Ag3O4 (P21/c)
functional: r2SCAN
elongation of the crystal's equilibrium form: 1.25
particle flatness (Wulff model): 1.19
Wulff-shape surface energy Σγ_hkl A_hkl/ΣA_hkl: 0.817 J/m²
formation energy ΔE_f for a 5 nm crystallite: -0.005 eV atom⁻¹

Zn₂Ge (Fm3̄m)
functional: r2SCAN
remark: metallic, and in good metals electrons carry most of the heat
Pugh's ductility index (B/G): 3.16
longitudinal sound velocity: 4.07 km/s
sound velocity v_T (shear mode): 1.92 km/s
Debye-averaged speed of sound: 2.16 km/s
Debye temperature: 247 K
minimum lattice thermal conductivity κ_min: 0.65 W/mK

LuPSe₄ (P1̄)
functional: r2SCAN+rVV10
average Bader volume of Lu: 14.8 Å^3
average Bader volume of P: 14.5 Å^3
average Bader volume of Se: 32.0 Å^3

RuMnV₆ (Amm2)
functional: r2SCAN
elastic stiffness constant C11: 257 GPa
elastic stiffness constant C12: 77.4 GPa
elastic stiffness constant C13: 152 GPa
elastic stiffness constant C22: 286 GPa
elastic stiffness constant C23: 77.7 GPa
elastic stiffness constant C33: 266 GPa

amorphous Si₁₄.₈Al₁₄.₄Ca₉.₇O₆₁
functional: r2SCAN+rVV10
remark: a learned potential made the glass; this method failed its lab check; its conductivities tend to be low
vibrational thermal conductivity at 600 K in the Allen–Feldman model: 1.13 W/mK

Y3Mg3Ir2Zn (P-62m)
functional: r2SCAN
interband ε_2 at 3 eV: 12
interband ε_2 at 5 eV: 4.8

rocksalt ScS (Fm3̄m), -0.75% uniaxial strain along [001]
functional: PET-MAD-S 1.6 (machine-learned potential)
min. optical phonon freq. at Γ (imag. as negative): 321.9 1/cm

Ga₂SbS₄ (I4/m)
functional: mBEEF
remark: doubtful: a missing or small moment may come from starting with too little spin, or none
theoretical band-gap energy: 0.00 eV

SrKP (P4/nmm)
functional: DD-RSH-CAM
theoretical smallest direct gap: 2.144 eV
median optical transition energy: 4.572 eV

W₂AlInO₈ (P3̄m1)
functional: HSE06+BSE
binding energy of the lowest zero-momentum exciton: 1.820 eV
excitation energy of the lowest-lying bright excitonic state: 4.348 eV
strong-absorption onset (α = 10 μm⁻¹): 4.220 eV
reflectivity at 589 nm: 10.55 %
real refractive index (589 nm): 1.962

Sn₃O₄ (P2₁/c), -0.75% uniaxial strain along [001]
functional: rev-vdW-DF2
V/N: 16.8 Å³/atom

AlAsO₄ (P2/c)
functional: DD-RSH-CAM+SOC
theoretical smallest direct gap: 6.528 eV

MgW2Rh9 (P4/mmm)
functional: r2SCAN
resistivity–mean free path product along the worst axis: 15.0 ×10⁻¹⁶ Ω m²

WSe₂ (P6₃mc), at 300 K
functional: r2SCAN+rVV10
median speed of the phonons responsible for heat conduction along the easiest heat-flow direction: 2.3 km/s
median heat-carrier lifetime in the most thermally conductive direction: 49 ps

V₃Li₂SbO₈ (R3̄m)
functional: r2SCAN+U
distance to the convex hull: 10 meV atom⁻¹
crystal density: 4.55 g/cm^3
formation energy with SOC: -2.317 eV atom⁻¹

Ir₂Ru₃Cu₃ (P6̄m2), 1 + 1 superlattice
functional: PET-OMAD-S (machine-learned potential)
heat of formation: 0.19 eV atom⁻¹

GaNiPtRh (F4̄3m), +0.75% biaxial strain in the (110) plane
functional: LDA
V/N: 12.9 Å³/atom

Cr3N2, (0001) film, about 7 Å thick, with C for the outermost N
functional: BLYP
mean density of states in a window of roughly ±0.2 eV centred on E_F: 1.044 states/eV per atom

Th2N2S (P-3m1)
functional: r2SCAN
m*_DOS (electrons): 0.72 m₀
electron effective density of states (Nc) at 300 K: 1.5e+19 cm^-3
E_CB2 − E_CB1: 1.54 eV
hole eff. mass: 1.0 m₀
density of states effective mass of holes: 2.7 m₀
effective density of states in the valence band at 300 K: 1.1e+20 cm^-3

Ta₆Sr₃Si₄O₂₆ (P6̄2m), oxygen vacancy, site 3f at 0.78 0 0, in the growth that favours it most
functional: r2SCAN with HSE06 band edges
remark: further charges may be stable
formation energy in the +2 charge state with the Fermi level at the valence band maximum: -6.73 eV

TaYS₄ (C2/c)
functional: r2SCAN+rVV10 shifted to the HSE06 gap
theoretical absorption onset energy minus bandgap: 0.18 eV
photon energy hν at the 10 per micron onset of direct absorption: 2.87 eV
direct contribution to the absorption coefficient at 589 nm: 0.00 per μm
ideal solar cell efficiency η (thickness L = 0.5 μm, direct absorption): 12.0 %

Cs2MoBr5I (I4mm), on the lattice of Rb2MoBr5I
functional: PBEsol+DMFT
largest long-lived d-shell local moment in the paramagnetic state: 1.930 μB
maximum instantaneous local moment of a d shell: 2.368 μB
quasiparticle mass enhancement 1/Z: 3.305

C₁₄H₁₆N₂O₂S₄ (P2₁/c)
functional: r2SCAN+rVV10 shifted to the HSE06 gap
refractive index at 46° from [001] at a wavelength of 589 nm: 1.85
refractive index n_b at 589 nm: 2.07
index of refraction at 589 nm along a principal axis tilted 38° from a: 2.42

Pb₂K₂O₃ (I2₁3)
functional: r2SCAN
average Bader volume of K: 19.7 Å^3
average Bader volume of Pb: 29.9 Å^3
average Bader volume of O: 17.2 Å^3